DFT results

Formula	Symmetry	Case	Functional	Remark	Magnetic moment per atom [μ_B/atom]
hexagonal La5Sn3I	No. 193	-	r2SCAN	-	0.22
orthorhombic Mn4Co3Ni	No. 38	constrained to the Ti4Co3Ni lattice	HSE12s	-	2.76
rhombohedral Zr2AsSe	No. 160	-	r2SCAN	-	0.00
HgO	F-43m	-	r2SCAN+rVV10	-	0.00
orthorhombic LuCrO3	No. 62	-	r2SCAN+U	-	0.00
Ruddlesden–Popper Sr3V2O7	I4/mmm	-	r2SCAN	-	0.17
rhombohedral ordered Hf0.5Zr0.5Mn2	No. 160	-	r2SCAN	-	0.73
orthorhombic Fe2CoNi3	No. 65	(010) surface, 5.2 Å thick film	WC	-	1.64
orthorhombic ordered CoSb0.75As0.25	No. 25	-	r2SCAN	-	0.00
tetragonal Ti4CoCu8Al3	No. 123	biaxial ε_∥ = +0.8%, (001) plane	PBEsol	-	0.22
orthorhombic Sc37Si30S7	No. 71	-	r2SCAN	-	0.00
monoclinic Cu3Mn3Te2O16	No. 8	-	r2SCAN+U	-	0.08
tetragonal CoIr3	No. 139	constrained to the CoPt3 lattice	LDA	-	0.32
trigonal NaLaNi	No. 164	-	r2SCAN	-	0.00
Mn2PtAl	I-4m2	-	r2SCAN	-	0.00
orthorhombic Zr6VRu5	No. 71	-	r2SCAN	-	0.00
orthorhombic ScGa2N3	No. 36	-	r2SCAN	-	0.00
tetragonal RbFeSe2	No. 119	-	OFR2	not the ground state	0.64
orthorhombic Ti2AgAu	No. 25	3/3 SL	LDA	doubtful: the result may owe much to the strain of another method's geometry	0.33
orthorhombic Nb6VMo5	No. 71	-	r2SCAN	-	0.00
trigonal Co2BiO6	No. 162	-	r2SCAN+rVV10	-	0.15
HfMnCoRh	F-43m	+1% uniaxial strain along [001]	PBEsol	-	1.22
monoclinic Ti2V4Al3	No. 12	-	r2SCAN	-	0.00
monoclinic Ca2Zr3O8	No. 12	-	r2SCAN	-	0.00